Compound & Symmetry & System & Theory & Result \\
\hline
YAH (yttrium orthoaluminate) & - & - & r2SCAN meta-GGA & computed Kane energy E_P of the lowest direct interband transition 1.49 eV \\
orthorhombic BaCdS2 & Pnma & gap: G0W0, wavelength: 589, thickness: 500 & r2SCAN+rVV10 & computed Kane energy E_P of the lowest direct interband transition 0.00 eV \\
monoclinic TiNbSbO6 & C2 & - & r2SCAN meta-GGA & computed Kane energy E_P of the lowest direct interband transition 0.47 eV \\
β-CsSiH3 & - & - & r2SCAN+rVV10 & computed Kane energy E_P of the lowest direct interband transition 1.06 eV; computed blueshift of the optical absorption onset from the electronic band gap 0.23 eV \\
scheelite-type potassium perrhenate & - & gap: HSE06, wavelength: 589, thickness: 500 & r2SCAN meta-GGA & computed Kane energy E_P of the lowest direct interband transition 0.00 eV \\
triclinic Hg2Mo2O7 & P-1 & - & r2SCAN meta-GGA & computed Kane energy E_P of the lowest direct interband transition 0.32 eV \\
chalcopyrite silver aluminum telluride & - & - & r2SCAN+rVV10 & computed Kane energy E_P of the lowest direct interband transition 3.53 eV \\
Cs2AuSb & Cmcm & - & r2SCAN+rVV10 & computed Kane energy E_P of the lowest direct interband transition 0.09 eV; computed blueshift of the optical absorption onset from the electronic band gap 0.27 eV \\